| crystal | symmetry | theory | remark | result | measured |
|---|---|---|---|---|---|
| Li2Ni2Si | #166 | PBEsol | - | density 4.81 g/cm³; energy above competing phases 52 meV/atom; states at Fermi level 0.37 per eV per atom | - |
| amorphous Sn50Ga40Mg10 oxide | - | r2SCAN+rVV10 | a learned potential made the glass | density 5.934 g/cm³; Young's modulus 131.801 GPa; mean coordination of the cations 5.377; mean bond length 2.007 Å; formation energy -1.943 eV/atom | - |
| PtGaSi2 | #166 | r²SCAN | - | density 7.46 g/cm³; cohesive energy 4.83 eV/atom; states at Fermi level 0.314 per eV per atom | - |
| Pr2SeS2 | #164 | HSE06 | - | density 5.15 g/cm³; energy above competing phases 29 meV/atom | - |
| Sc3Hf3MnTeSe | #174 | PBEsol | - | density 8.776 g/cm³; mean distance to the nearest neighbour 2.721 Å; lattice constant a 7.572 Å; lattice constant c 3.551 Å; mean distance from Te to its 9 nearest neighbours 2.973 Å; mean distance from Se to its 9 nearest neighbours 2.874 Å | - |
| HgCdSe2 | P3m1 | r²SCAN | - | density 6.665 g/cm³; mean distance to the nearest neighbour 2.668 Å; lattice constant a 4.361 Å; lattice constant c 21.37 Å; mean distance from the Hg site to its 4 nearest neighbours 2.678 Å | - |
| a-Zr0.54Hf0.38Lu0.08Ox | - | r2SCAN+rVV10 | a learned potential made the glass | density 7.36 g/cm³ | - |
| tin sesquiselenide | #148 | r²SCAN | - | density 5.51 g/cm³; energy above competing phases 106 meV/atom; cohesive energy 3.15 eV/atom | - |
| Hf2Ti5N9 | C2/m | r²SCAN | - | density 7.34 g/cm³; energy above competing phases -5 meV/atom; cohesive energy 6.75 eV/atom; states at Fermi level 0.07 per eV per atom | - |
| Th2Pd6Ge | #225 | r²SCAN | - | density 11.37 g/cm³; cohesive energy 5.21 eV/atom; states at Fermi level 0.71 per eV per atom | - |
| Tl2UO6 | #150 | r²SCAN | - | density 9.39 g/cm³; energy above competing phases 75 meV/atom; cohesive energy 4.76 eV/atom | - |
| Au4BiP10 | #160 | r²SCAN | - | density 7.07 g/cm³; energy above competing phases 24 meV/atom; cohesive energy 3.41 eV/atom; states at Fermi level 0.21 per eV per atom | - |
| Mn3O2F6 | #2 | r2SCAN+U | - | density 4.13 g/cm³ | - |
| Co3Cu5 | #99 | PBEsol | - | density 9.257 g/cm³; mean distance to the nearest neighbour 2.451 Å; lattice constant a 3.546 Å; lattice constant c 7.055 Å; mean distance from the Co site to its 12 nearest neighbours 2.485 Å | - |
| Pd3Ag4 | #71 | r²SCAN | - | density 11.01 g/cm³; energy above competing phases 5 meV/atom; cohesive energy 3.46 eV/atom; states at Fermi level 0.36 per eV per atom | - |
| Mg3In2S6 | #12 | PBEsol | - | density 3.75 g/cm³; energy above competing phases 56 meV/atom | - |
| zinc oxide | #132 | r²SCAN | - | density 4.94 g/cm³; cohesive energy 3.37 eV/atom | ZnO (hexagonal, P63mc): cohesive energy = 3.7563 eV per atom (0 K); ZnO (zincite, P63mc): density = 5.66 g/cm³ (293 K) |
| Ga2Ti2O7 | #14 | r²SCAN | - | density 4.18 g/cm³; energy above competing phases 97 meV/atom; cohesive energy 5.84 eV/atom | - |
| amorphous Sb17Ge13Te59Se11 | - | r2SCAN+rVV10 | a learned potential made the glass | density 5.544 g/cm³; Young's modulus 20.658 GPa; mean coordination 2.600; mean bond length 2.749 Å; formation energy 0.004 eV/atom | - |
| ScHf3N5 | #63 | r2SCAN+rVV10 | - | density 10.24 g/cm³; energy above competing phases 21 meV/atom; cohesive energy 7.36 eV/atom | - |
| ScMn2BC | Cmcm | r²SCAN | - | density 5.42 g/cm³; energy above competing phases 43 meV/atom; cohesive energy 5.27 eV/atom; states at Fermi level 0.41 per eV per atom | - |
| TiV2Sb | #40 | r²SCAN | - | density 7.11 g/cm³ | - |
| amorphous Ge35As33Te32 | - | r2SCAN+rVV10 | a learned potential made the glass | density 5.29 g/cm³ | - |
| Fe–Nb–Si–B amorphous alloy (72 at.% Fe, 11 at.% Nb, 9 at.% Si and 8 at.% B) | - | r²SCAN | a learned potential made the glass | density 7.40 g/cm³ | - |
| MnCoP2 | #26 | r²SCAN | - | density 6.25 g/cm³; energy above competing phases 55 meV/atom; cohesive energy 4.21 eV/atom; states at Fermi level 0.41 per eV per atom | - |
| a-In0.63W0.2Zn0.17Ox | - | r2SCAN+rVV10 | a learned potential made the glass | density 6.875 g/cm³; Young's modulus 97.032 GPa; mean coordination of the cations 5.412; mean bond length 2.084 Å; formation energy -1.900 eV/atom | - |
| NiHf3S6 | #148 | r²SCAN | - | density 6.78 g/cm³ | - |
| a-Ta0.64Si0.18Hf0.12Ti0.06Ox | - | r2SCAN+rVV10 | a learned potential made the glass | density 6.438 g/cm³; Young's modulus 87.859 GPa; mean coordination of the cations 5.353; mean bond length 1.925 Å; formation energy -3.087 eV/atom | - |
| a-Hf0.52Si0.26La0.22Ox | - | r2SCAN+rVV10 | a learned potential made the glass | density 6.952 g/cm³; Young's modulus 104.493 GPa; mean coordination of the cations 5.957; mean bond length 2.141 Å; formation energy -3.553 eV/atom | - |
| A15 niobium-tin | - | r2SCAN+rVV10 | - | density 8.92 g/cm³; energy above competing phases -71 meV/atom; cohesive energy 6.20 eV/atom; states at Fermi level 1.37 per eV per atom | density = 8.95 g/cm³ (Cr3Si type) |
| Mn2ZnAl3 | Pmma | r²SCAN | - | density 4.98 g/cm³; energy above competing phases 86 meV/atom; cohesive energy 3.28 eV/atom; states at Fermi level 0.42 per eV per atom | - |
| ZnLuAlSeTe3 | #1 | PBEsol | - | density 5.544 g/cm³; mean distance to the nearest neighbour 2.557 Å; lattice constant a 5.854 Å; lattice constant b 5.926 Å; lattice constant c 7.509 Å; mean distance from the Lu site to its 4 nearest neighbours 2.824 Å | - |